Formula & Symmetry & Functional & Remark & Result \\
\hline
CrVO4-type InPO4 & Cmcm & r2SCAN+D3(BJ) & doubtful: it relaxed to a cell whose proportions differ from the given one's by over 8% & volume of the unit cell 271.6 Å³; number of atoms in the cell 24 \\
As3 Lu5 P1 & P4/nmm, No. 129 & r2SCAN & - & volume of the conventional unit cell (Z = 2) 403.9 Å³ \\
Bi3 O5 Ti10 & C2/m, No. 12 & r2SCAN & - & cell volume (72 atoms) 1171 Å³; volume per atom 16.27 Å³ \\
Nb4 O15 Sr5 & P-3c1, No. 165 & r2SCAN+D3 & - & volume of the conventional unit cell 632.6 Å³; number of atoms in the cell 48 \\
Al1 Li3 S3 & P1, No. 1 & r2SCAN+rVV10 & - & unit cell volume (14 atoms) 252.7 Å³ \\
N2 Sb1 Ta1 & R-3m, No. 166 & r2SCAN+rVV10 & - & unit cell volume (hexagonal axes, Z = 3) 174.5 Å³ \\
MnFe4SiB2 & I4/mcm & r2SCAN & - & conventional cell volume 315.8 Å³; number of formula units Z 4; volume per atom 9.870 Å³ \\
C6 Hf1 Si5 & P3m1, No. 156 & SevenNet-0 (machine-learned potential) & - & conventional cell volume (Z = 1) 135.6 Å³ \\